First-principles data

Q: What does MS-B86bl give for ZrGa2Si in P4/mmm, tetragonal?
A: The unit-cell volume is 67.26 Å³ and the number of atoms in the cell is 4.

Q: What does GGA-PBEsol give for Mg4Mn3CdS4Te4 in Cm, monoclinic?
A: The unit-cell volume is 853.3 Å³ and the number of formula units Z is 2.

Task: estimate the r2SCAN meta-GGA result for SrNiZn2 in R3m, rhombohedral.
Answer: unit-cell volume (hexagonal axes) 250.2 Å³ and number of formula units Z 3

Task: estimate the GGA-PBEsol result for CaYAgIn in F-43m, cubic.
Answer: unit-cell volume 398.0 Å³ and number of formula units Z 4

Q: What does r2SCAN+SOC give for cassiterite (tin dioxide)?
A: The unit-cell volume (Z = 2) is 72.51 Å³.

Task: estimate the PET-OMat-S (machine-learned potential) result for CoNiGa2Ge2 in P-4m2.
Answer: unit-cell volume 88.49 Å³, number of formula units Z 1 and volume per atom 14.75 Å³

Q: What does PET-MAD-S 1.6+D3(BJ) (machine-learned potential) give for In4Ga2Se5S in Cm?
A: The unit-cell volume (24 atoms) is 648.7 Å³ and the volume per atom is 27.03 Å³.

Task: estimate the GGA-PBE result for Cr4GeS8 in F-43m, cubic.
Answer: unit-cell volume (Z = 4) 951.1 Å³ and volume per atom 18.29 Å³

Q: What does r2SCAN+rVV10 give for PbFCl-type yttrium oxychloride?
A: The unit-cell volume (Z = 2) is 99.96 Å³.

Q: What does HSE06 hybrid DFT give for Sn2Te3 in R-3m?
A: The unit-cell volume (hexagonal axes) is 481.8 Å³, the number of atoms in the cell is 15 and the volume per atom is 32.12 Å³.

Q: What does PET-OMAD-S (machine-learned potential) give for SrZn2Sb2 in P-3m1, trigonal?
A: The unit-cell volume (Z = 1) is 131.7 Å³.

Task: estimate the GGA-PBE result for Cs2Zn3GeAs4 in C222, orthorhombic.
Answer: unit-cell volume 545.2 Å³ and number of formula units Z 2

Q: What does GGA-PBEsol give for SnSi7 in P3m1, trigonal?
A: The unit-cell volume is 172.3 Å³ and the number of formula units Z is 1.

Q: What does MS-B86bl give for rock-salt InN in Fm-3m?
A: The unit-cell volume (8 atoms) is 102.9 Å³.

Task: estimate the r2SCAN meta-GGA result for Ca3Pd3Tl2Pb in Amm2.
Answer: unit-cell volume 417.1 Å³ and number of formula units Z 2

Q: What does PET-MAD-S 1.6 (machine-learned potential) give for ScCd4 in I4/m, tetragonal?
A: The unit-cell volume (10 atoms) is 212.5 Å³.

Task: estimate the PET-OMAD-S (machine-learned potential) result for silver phosphate in P-3m1, trigonal.
Answer: unit-cell volume 216.2 Å³ and number of atoms in the cell 16

Task: estimate the MACE-MPA-0+D3(BJ) (machine-learned potential) result for lanthanum aluminate in P3m1, trigonal.
Answer: unit-cell volume 65.30 Å³, number of atoms in the cell 5 and volume per atom 13.06 Å³

Q: What does r2SCAN+D4 give for C4H9NO4S in Pc, monoclinic?
A: The unit-cell volume (38 atoms) is 354.9 Å³.

Q: What does r2SCAN meta-GGA give for U2Ir3Si5 in Ibam, orthorhombic?
A: The unit-cell volume (Z = 4) is 671.2 Å³ and the volume per atom is 16.78 Å³.

Task: estimate the PET-MAD-S 1.6 (machine-learned potential) result for NaBiF6 in R-3.
Answer: unit-cell volume (hexagonal axes, 24 atoms) 372.6 Å³

Q: What does PET-OMat-S (machine-learned potential) give for BeLa2Sb2Se in P-6m2, hexagonal?
A: The unit-cell volume is 218.5 Å³, the number of atoms in the cell is 6 and the volume per atom is 36.41 Å³.

Task: estimate the PET-OMAD-S (machine-learned potential) result for PtTe in P42/mmc, tetragonal.
Answer: unit-cell volume 105.2 Å³ and number of atoms in the cell 4

Q: What does MACE-MPA-0 (machine-learned potential) give for Y3PdIn5 in P-62m?
A: The unit-cell volume is 221.2 Å³ and the number of formula units Z is 1.

Task: estimate the r2SCAN meta-GGA result for Hf2Ti2Pd in I4/mmm, tetragonal.
Answer: unit-cell volume (Z = 2) 185.5 Å³

Task: estimate the r2SCAN meta-GGA result for CaCu4P2 in R-3m, rhombohedral.
Answer: unit-cell volume (hexagonal axes, Z = 3) 309.0 Å³ and volume per atom 14.71 Å³

Task: estimate the r2SCAN meta-GGA result for Zr4Si3Sb5 in P-4m2, tetragonal.
Answer: unit-cell volume (12 atoms) 255.7 Å³ and volume per atom 21.31 Å³

Q: What does r2SCAN meta-GGA give for K3Ba2CeO6 in C2/m?
A: The unit-cell volume is 468.2 Å³ and the number of formula units Z is 2.

Task: estimate the MACE-MPA-0 (machine-learned potential) result for Li2TlAsI6 in R-3, rhombohedral.
Answer: unit-cell volume (hexagonal axes) 1190 Å³ and number of atoms in the cell 30

Q: What does r2SCAN+SOC give for TaVN2 in Pmm2, orthorhombic?
A: The unit-cell volume is 38.85 Å³ and the number of formula units Z is 1.

Q: What does GGA-PBE give for Fe2CoNi in P4/mmm, tetragonal?
A: The unit-cell volume is 46.40 Å³, the number of formula units Z is 1 and the volume per atom is 11.60 Å³.

Task: estimate the r2SCAN meta-GGA result for Zr4Ag3Pd5Sn4 in P-43m, cubic.
Answer: unit-cell volume (Z = 1) 295.6 Å³